DFT results

crystal & symmetry & method & self-consistent anisotropy constant K in r2SCAN [MJ/m³] & self-consistent anisotropy energy per magnetic atom in r2SCAN [meV] \\
\hline
Fe$_{3}$Pd$_{2}$Pt & Cmmm & r2SCAN with spin-orbit coupling, self-consistent & 2.04 & 0.352 \\